Computed values

Calculations on Li₄GeO₄ (Cmcm, orthorhombic) with DFT-PBEsol yield a unit cell volume of 344.7 Å³, a number of atoms in the cell of 36 and a volume per atom of 9.576 Å³.
Calculations on Cd₂Au₂La (Fmmm, orthorhombic) with r²SCAN+D3(BJ)-ATM yield a unit cell volume of 463.6 Å³ and a number of atoms in the cell of 20.
With optB86b-vdW, we obtain for RuRh3 (Pm-3m) a volume of the unit cell (4 atoms) of 54.82 Å³.
Calculations on Ga₂ZrGe (I4/mmm, tetragonal) with DFT (r2SCAN) yield a unit-cell volume (Z = 2) of 138.7 Å³.
With r²SCAN0, we obtain for NaScSe₂O₆ (Pnma, orthorhombic) a unit-cell volume of 564.0 Å³ and a number of atoms in the cell of 40.
Calculations on IrTi₃N (Pm-3m, cubic) with DFT (r2SCAN) yield a unit cell volume of 67.50 Å³ and a number of formula units Z of 1.
Calculations on Ga4C3 (C2/m) with DFT-PBEsol (remark: doubtful: two programs disagree under PBEsol) yield a unit cell volume of 171.5 Å³, a number of atoms in the cell of 14 and a volume per atom of 12.25 Å³.
With DFT (r2SCAN), we obtain for NiCu2 (Fm-3m) a unit-cell volume of 158.4 Å³ and a number of atoms in the cell of 12.
With SevenNet-l3i5 (machine-learned potential), we obtain for Sc₆Ni₃RhCo₂ (Immm, orthorhombic) a conventional cell volume of 379.5 Å³ and a number of formula units Z of 2.
Calculations on Ir₇La₃B₂ (R-3m, rhombohedral) with DFT (r2SCAN) yield a volume of the unit cell (hexagonal axes, Z = 3) of 598.0 Å³ and a volume per atom of 16.61 Å³.
Calculations on AlNbC₂ (P3m1, trigonal) with DFT-PBEsol (remark: doubtful: the cell's symmetry or starting geometry may have kept it from a lower structure) yield a unit cell volume of 48.73 Å³ and a number of formula units Z of 1.
With DFT (r2SCAN), we obtain for ScTi2Sb (Cmcm) a unit cell volume of 323.4 Å³ and a number of atoms in the cell of 16.
Calculations on pyrite-type PbO₂ (Pa-3, cubic) with vdW-DF-cx yield a unit cell volume (12 atoms) of 157.1 Å³.
Calculations on face-centered tetragonal In with mBEEF yield a unit cell volume of 51.88 Å³ and a number of atoms in the cell of 2.
Calculations on orthorhombic perovskite SnSrO₃ (Pnma, orthorhombic) with DFT-PBEsol yield a conventional cell volume (20 atoms) of 264.5 Å³.
Calculations on Pt₂Mg₃ (P6/mmm, hexagonal) with r²SCAN+rVV10 yield a unit cell volume (Z = 1) of 140.8 Å³ and a volume per atom of 28.15 Å³.
Calculations on IrPt2Ge4 (C2/m) with DFT (r2SCAN) yield a unit-cell volume (14 atoms) of 237.6 Å³.
With DFT-PBEsol, we obtain for TaHfC₂ (R-3m, rhombohedral) a cell volume V (hexagonal axes, Z = 3) of 138.9 Å³.
Calculations on YGe2 (I41/amd) with DFT-PBEsol yield a cell volume (12 atoms) of 253.0 Å³.
Calculations on VTiC (I4₁md, tetragonal) with PET-OMat-S (machine-learned potential) yield a unit cell volume (24 atoms) of 290.4 Å³.
Calculations on zincblende ZnS with MACE-MPA-0+D3(BJ) (machine-learned potential) yield a cell volume V (8 atoms) of 155.9 Å³.
With rev-vdW-DF2, we obtain for TaHfN₂ (P-3m1, trigonal) a conventional cell volume (4 atoms) of 45.21 Å³ and a volume per atom of 11.30 Å³.
With DFT-PBEsol, we obtain for ZnAu (P4/nmm, tetragonal) a cell volume V (4 atoms) of 62.97 Å³.
Calculations on Hf3ScAg4 (I4mm) with HSE12 yield a volume of the conventional unit cell of 316.2 Å³ and a number of formula units Z of 2.
With MS2, we obtain for Ba(IO₃)₂·H₂O (C2/c, monoclinic) a unit-cell volume of 721.4 Å³ and a number of formula units Z of 4.
With AM05, we obtain for InN (F-43m) a unit-cell volume of 124.3 Å³ and a number of formula units Z of 4.
Calculations on Pb2Ge3 (R-3m) with DFT (LDA) yield a unit-cell volume (hexagonal axes, Z = 6) of 840.3 Å³ and a volume per atom of 28.01 Å³.
With DFT (r2SCAN), we obtain for Al₃FeMnCrSi₃ (C2/m, monoclinic) a cell volume (Z = 4) of 433.4 Å³ and a volume per atom of 12.04 Å³.
With r²SCAN+U, we obtain for TaMoO5 (C2/c) a cell volume of 339.4 Å³ and a number of formula units Z of 4.
Calculations on Cr₂Cl₅ (C2/c, monoclinic) with MACE-MPA-0 (machine-learned potential) yield a volume of the unit cell of 657.2 Å³, a number of formula units Z of 4 and a volume per atom of 23.47 Å³.
With MACE-MPA-0 (machine-learned potential), we obtain for Pd₂GaNb (F222, orthorhombic) (remark: doubtful: it relaxed to a cell whose proportions differ from the given one's by over 8%) a unit-cell volume (Z = 4) of 253.6 Å³.
Calculations on Lu₃YC₂F₄ (Cm, monoclinic) with DFT (r2SCAN) (remark: doubtful: two programs disagree under PBEsol) yield a unit cell volume of 310.4 Å³ and a number of formula units Z of 2.